{"formula": "cubic Ca2HgPb", "sg": "Fm-3m, cubic", "xc": "MACE-MPA-0 (machine-learned potential)", "unit cell volume (Z = 4) [Å³]": 462.3}
{"formula": "orthorhombic Y2ScAlN4", "sg": "Pmm2, orthorhombic", "xc": "GGA-PBE", "unit cell volume [Å³]": 116.3, "number of formula units Z": 1}
{"formula": "tetragonal ordered Mg0.5Cd0.5S", "sg": "I-42d, tetragonal", "xc": "PET-OMAD-S (machine-learned potential)", "unit cell volume [Å³]": 377.2, "number of atoms in the cell": 16}
{"formula": "cubic V6WGe", "sg": "Pm-3, cubic", "xc": "GGA-PBEsol", "unit cell volume (8 atoms) [Å³]": 107.5}
{"formula": "monoclinic CuO", "sg": "C2/c, monoclinic", "xc": "optB86b-vdW", "unit cell volume (8 atoms) [Å³]": 87.52}
{"formula": "tetragonal ZrWC2", "sg": "P4/mmm, tetragonal", "xc": "r²SCAN", "unit cell volume (4 atoms) [Å³]": 45.96, "volume per atom [Å³]": 11.49}
{"formula": "trigonal LiSrZnF6", "sg": "P312, trigonal", "xc": "PET-MAD-S 1.6 (machine-learned potential)", "unit cell volume [Å³]": 120.3, "number of atoms in the cell": 9}
{"formula": "rhombohedral Sm2Zn6As7", "sg": "R-3m, rhombohedral", "xc": "r²SCAN", "unit cell volume (hexagonal axes) [Å³]": 1005, "number of atoms in the cell": 45, "volume per atom [Å³]": 22.34}
{"formula": "CdHg4SeTe4", "sg": "R3m", "xc": "GGA-PBEsol", "unit cell volume (hexagonal axes) [Å³]": 997.5, "number of formula units Z": 3}
{"formula": "trigonal Ca6Sc2O9", "sg": "P-31m, trigonal", "xc": "r²SCAN", "unit cell volume [Å³]": 229.3, "number of atoms in the cell": 17, "volume per atom [Å³]": 13.49}
{"formula": "tetragonal Nb2Se", "sg": "P4/nmm, tetragonal", "xc": "rVV10", "unit cell volume [Å³]": 118.9, "number of atoms in the cell": 6}
{"formula": "monoclinic Ni8Cu3", "sg": "C2/m, monoclinic", "xc": "EAM (force field)", "unit cell volume (22 atoms) [Å³]": 248.5}
{"formula": "monoclinic La2MoO6", "sg": "C2/m, monoclinic", "xc": "r²SCAN", "unit cell volume (36 atoms) [Å³]": 518.0}
{"formula": "trigonal Pb4CdSnSe6", "sg": "P-3m1, trigonal", "xc": "r²SCAN", "unit cell volume (12 atoms) [Å³]": 335.3, "volume per atom [Å³]": 27.94}
{"formula": "V3AlN", "sg": "Cmcm", "xc": "HSE", "unit cell volume (20 atoms) [Å³]": 233.6}
{"formula": "β-brass (CuZn)", "sg": "Pm-3m", "xc": "revTPSS", "unit cell volume [Å³]": 24.09, "number of atoms in the cell": 2}
{"formula": "MgAgAs-type ErNiSb", "xc": "GGA-PBEsol", "unit cell volume (Z = 4) [Å³]": 245.0}
{"formula": "In7Pb2", "sg": "P-31m", "xc": "PET-OMAD-S (machine-learned potential)", "unit cell volume (9 atoms) [Å³]": 240.5}
{"formula": "CuSe2", "sg": "Pnnm", "xc": "PET-MAD-S 1.6 (machine-learned potential)", "unit cell volume [Å³]": 117.4, "number of atoms in the cell": 6}
{"formula": "hexagonal ordered NiIn0.5Al0.5", "sg": "P63/mmc, hexagonal", "xc": "r²SCAN", "unit cell volume [Å³]": 113.0, "number of atoms in the cell": 8}
{"formula": "Zr2Ti3Co4", "sg": "P21/c", "xc": "r²SCAN", "unit cell volume [Å³]": 268.6, "number of formula units Z": 2}
{"formula": "trigonal HfZrTi2S8", "sg": "P3m1, trigonal", "xc": "LDA", "unit cell volume [Å³]": 229.0, "number of atoms in the cell": 12, "volume per atom [Å³]": 19.08}
{"formula": "trigonal Ga4Al2NSb5", "sg": "P3m1, trigonal", "xc": "r²SCAN", "unit cell volume (12 atoms) [Å³]": 314.9}
{"formula": "hexagonal WC", "sg": "P-6m2", "xc": "LDA", "unit cell volume (Z = 1) [Å³]": 20.41, "volume per atom [Å³]": 10.20}
{"formula": "tetragonal Ir4Pd2P3", "sg": "I4/mmm, tetragonal", "xc": "r²SCAN", "unit cell volume [Å³]": 262.4, "number of atoms in the cell": 18, "volume per atom [Å³]": 14.58}
{"formula": "cubic NaI", "sg": "Fm-3m, cubic", "xc": "BEEF-vdW", "unit cell volume [Å³]": 279.4, "number of atoms in the cell": 8}
{"formula": "tetragonal LaAg2Al2", "sg": "I4/mmm, tetragonal", "xc": "PBEsol+SOC", "unit cell volume (10 atoms) [Å³]": 208.8}
{"formula": "rhombohedral InAlPSb", "sg": "R3m, rhombohedral", "xc": "PET-OMat-S (machine-learned potential)", "unit cell volume (hexagonal axes, 12 atoms) [Å³]": 338.5, "volume per atom [Å³]": 28.21}
{"formula": "orthorhombic YbCl2", "sg": "Pbca, orthorhombic", "xc": "revPBE+D3", "unit cell volume [Å³]": 587.8, "number of formula units Z": 8}
{"formula": "trigonal ordered Sn0.25Ge0.75", "sg": "P3m1, trigonal", "xc": "LAK", "unit cell volume [Å³]": 219.9, "number of atoms in the cell": 8}
{"formula": "orthorhombic MgGeN2", "xc": "r2SCAN+rVV10", "unit cell volume [Å³]": 186.7, "number of formula units Z": 4}
{"formula": "orthorhombic ordered Sr2Sb0.5As0.5", "sg": "Cmcm, orthorhombic", "xc": "LDA", "unit cell volume (24 atoms) [Å³]": 782.3}